- monoclinic Ag2CdSiSe3S [Cm, monoclinic]: r²SCAN+rVV10 single-crystal elastic constant C46 -0.1 GPa